First-principles data

- LaNi2Zn in R-3m, #166: r²SCAN unit cell volume (hexagonal axes) 582.8 Å³, number of formula units Z 9, volume per atom 16.19 Å³
- pyrite iron(II) disulfide in Pa-3, #205: r²SCAN unit cell volume 157.7 Å³, number of formula units Z 4
- C13H16AgBrN2 in P-1, #2: r2SCAN+rVV10 unit cell volume (66 atoms) 667.3 Å³
- Y2Ru3RhB4C2 in C222, #21: MACE-MPA-0 (machine-learned potential) unit cell volume 296.1 Å³, number of atoms in the cell 24, volume per atom 12.34 Å³
- GaMo4Te8 in F-43m: r2SCAN+rVV10 unit cell volume (52 atoms) 1305 Å³
- Cu2HgSnS2Se2 in C2, #5: HSE unit cell volume 370.6 Å³, number of formula units Z 2
- Cs2Mn(SO4)F3 in P2_1/c, #14: r2SCAN+U unit cell volume (Z = 4) 798.6 Å³
- Sb3As5Se12 in Pm, #6: r2SCAN+D3(BJ) unit cell volume 518.5 Å³, number of atoms in the cell 20
- CaPtZn2 in P4/mmm: rev-vdW-DF2 unit cell volume (4 atoms) 72.20 Å³
- Ca16CoSi7O32 in P1: r2SCAN0 unit cell volume 683.8 Å³, number of formula units Z 1
- Ba6Au3O in Cmc2_1, #36: r²SCAN unit cell volume 1582 Å³, number of formula units Z 4
- Cd2STe in Pmc2_1, #26: GGA-PBEsol unit cell volume 233.6 Å³, number of formula units Z 2, volume per atom 29.20 Å³
- rutile HfO2 in P42/mnm: r2SCAN+D3(BJ) unit cell volume (6 atoms) 74.94 Å³, volume per atom 12.49 Å³
- rock-salt TiN in Fm-3m: GGA-PBEsol unit cell volume (Z = 4) 74.30 Å³
- BGO (BGO): GGA-PBEsol unit cell volume 1158 Å³, number of formula units Z 4
- SiSbH in P3m1, #156: r2SCAN+D3(BJ) unit cell volume 69.40 Å³, number of atoms in the cell 3